First-principles data

orthorhombic GeNi2O5Zn [Cmcm, no. 63] by r2SCAN+U → unit cell volume 1439 Å³, number of atoms in the cell 144, volume per atom 9.990 Å³
hexagonal AlBP2 [P-6m2, no. 187] by PBE+rVV10L → unit cell volume 83.88 Å³, number of atoms in the cell 4, volume per atom 20.97 Å³